Simulation summary

| compound | space group | functional | result |
|---|---|---|---|
| Y2ZrS5 | Cmcm | r2SCAN+rVV10 | electron m* (∥ a) 0.63 m_0; electron m* (∥ c) 1.8 m_0; electron effective mass m$_e$* along the b direction 2.1 m_0 |
| SrGdAgTe$_3$ | Cmcm, no. 63 | r2SCAN+rVV10 | electron m* (∥ a) 0.47 m_0; electron effective mass m$_e$* along the b direction 1.2 m_0; electron m* (∥ c) 1.4 m_0 |
| C5H12ClN | P21/c | r2SCAN+rVV10 | electron effective mass m$_e$* along the b direction 4.9 m_0; effective mass of electrons at an angle of 9° to the normal of the ab plane 5.0 m_0; electron m* at 9° relative to the a axis 32 m_0 |
| NaTlIn$_2$I$_4$ | P2/m, no. 10 | r2SCAN+rVV10 | m$_e$* along [101] 0.24 m_0; electron effective mass m$_e$* along the b direction 0.28 m_0; m$_e$* along [10−1] 0.57 m_0 |
| YAg$_3$Te$_3$ | R-3, no. 148 | r2SCAN+rVV10 | m$_n$* parallel to the (001) plane 0.70 m_0; electron m* (∥ c) 0.19 m_0 |
| Li5YS4 | Immm | r2SCAN meta-GGA | electron m* (∥ a) 0.32 m_0; electron effective mass m$_e$* along the b direction 0.47 m_0 |
| Na$_2$InTiS$_4$ | P2/m, no. 10 | r2SCAN meta-GGA | electron effective mass m$_e$* along the b direction 0.45 m_0; electron effective mass along an axis tilted 5 degrees from [101] 2.4 m_0; electron effective mass along an axis tilted 2 degrees from [10−1] 7.8 m_0 |
| KTlPaCl6 | P-31c | r2SCAN+rVV10 | m$_n$* parallel to the (001) plane 29 m_0; electron m* (∥ c) 27 m_0 |
| C$_{24}$H$_{22}$Cl$_6$N$_6$O$_4$Zn | C2, no. 5 | r2SCAN+rVV10 | electron effective mass m$_e$* along the b direction 7.3 m_0 |
| KIBr6 | P1 | r2SCAN+rVV10 | m$_e$* at 3° from c 0.40 m_0; electron effective mass along an axis tilted 24 degrees from [110] 16 m_0; electron effective mass along an axis tilted 23 degrees from [1−10] 36 m_0 |
| Ag$_2$CuP$_2$O$_7$ | C2/c, no. 15 | r2SCAN meta-GGA | electron effective mass along an axis tilted 28 degrees from [101] 12 m_0; electron effective mass m$_e$* along the b direction 27 m_0; electron effective mass along an axis tilted 10 degrees from [10−1] 46 m_0 |
| sodium hexachlorohafnate (Na$_2$HfCl$_6$) | R-3, no. 148 | r2SCAN+rVV10 | m$_n$* parallel to the (001) plane 3.7 m_0; electron m* (∥ c) 38 m_0 |
| KNaNpSe$_3$ | P2$_1$/m, no. 11 | r2SCAN+rVV10 | electron effective mass along an axis tilted 7 degrees from [101] 19 m_0; electron effective mass along an axis tilted 8 degrees from [10−1] 39 m_0; electron effective mass m$_e$* along the b direction 48 m_0 |
| Zn$_4$As$_2$Se | Cmcm, no. 63 | r2SCAN meta-GGA | electron m* (∥ c) 0.13 m_0; electron effective mass m$_e$* along the b direction 0.21 m_0; electron m* (∥ a) 0.23 m_0 |
| KGaSi | P-6m2, no. 187 | r2SCAN meta-GGA | m$_n$* parallel to the (001) plane 0.36 m_0; electron m* (∥ c) 0.89 m_0 |
| C$_{19}$H$_{16}$N$_2$O$_4$ | P1, no. 1 | r2SCAN+rVV10 | electron m* (∥ a) 3.0 m_0; electron effective mass along an axis tilted 2 degrees from [01−1] 10 m_0 |
| Bi2NiInO6 | Pc | r2SCAN+U | electron m* at 14° relative to the a axis 3.1 m_0; effective mass of electrons at an angle of 14° to the normal of the ab plane 4.3 m_0; electron effective mass m$_e$* along the b direction 7.9 m_0 |
| SrCuH$_3$ | Cmc2$_1$, no. 36 | r2SCAN meta-GGA | electron m* (∥ a) 0.31 m_0; electron effective mass m$_e$* along the b direction 1.2 m_0; electron m* (∥ c) 1.3 m_0 |
| Tl$_2$AgAsCl$_6$ | I4/m, no. 87 | r2SCAN+rVV10 | m$_n$* parallel to the (001) plane 0.54 m_0; electron m* (∥ c) 0.44 m_0 |
| Sb$_3$AsSe$_6$ | P2$_1$/m, no. 11 | r2SCAN+rVV10 | electron effective mass m$_e$* along the b direction 0.14 m_0; electron effective mass along an axis tilted 5 degrees from [101] 0.35 m_0; electron effective mass along an axis tilted 2 degrees from [10−1] 2.1 m_0 |
| Mn3Sb(PO4)4 | Pm | r2SCAN+U | electron effective mass m$_e$* along the b direction 0.57 m_0; electron m* (∥ a) 1.9 m_0; electron m* (∥ c) 8.9 m_0 |
| Ni$_2$Se$_3$O$_8$ | C2/c, no. 15 | r2SCAN+U | electron effective mass along an axis tilted 4 degrees from [10−1] 0.84 m_0; electron effective mass m$_e$* along the b direction 4.4 m_0; electron effective mass along an axis tilted 8 degrees from [101] 13 m_0 |
| Ca$_5$Cu$_2$N$_4$ | P4/ncc, no. 130 | r2SCAN meta-GGA | m$_n$* parallel to the (001) plane 0.75 m_0; electron m* (∥ c) 3.5 m_0 |
| RbLi2ScSb2 | P-3m1, #164 | r2SCAN+rVV10 | m$_n$* parallel to the (001) plane 0.77 m_0; electron m* (∥ c) 7.1 m_0 |
| InGaSiF$_6$ | P3m1, no. 156 | r2SCAN meta-GGA | m$_n$* parallel to the (001) plane 2.0 m_0; electron m* (∥ c) 1.2 m_0 |
| SmDyCF$_2$ | P3m1, no. 156 | r2SCAN meta-GGA | m$_n$* parallel to the (001) plane 0.48 m_0; electron m* (∥ c) 0.85 m_0 |
| KUH$_2$Br$_8$ | P-1, no. 2 | r2SCAN+rVV10 | electron effective mass at 4° from the b axis 35 m_0 |
| C$_{12}$H$_{11}$N$_3$O$_7$ | P-1, no. 2 | r2SCAN+rVV10 | electron m* at 12° relative to the a axis 3.5 m_0; electron effective mass at 12° from the normal to the ac plane 22 m_0 |
| SrDy2Al2O7 | I4/mmm | r2SCAN meta-GGA | m$_n$* parallel to the (001) plane 0.57 m_0; electron m* (∥ c) 0.65 m_0 |
| Ba$_3$ErNp$_2$O$_9$ | Cm, no. 8 | r2SCAN meta-GGA | electron effective mass m$_e$* along the b direction 14 m_0 |
| AlCrSe$_3$ | Pnma, no. 62 | r2SCAN meta-GGA | electron m* (∥ c) 1.2 m_0; electron effective mass m$_e$* along the b direction 1.7 m_0; electron m* (∥ a) 2.7 m_0 |
| Li$_3$IBr$_2$ | Imm2, no. 44 | r2SCAN+rVV10 | electron m* (∥ c) 0.38 m_0; electron effective mass m$_e$* along the b direction 0.40 m_0; electron m* (∥ a) 0.42 m_0 |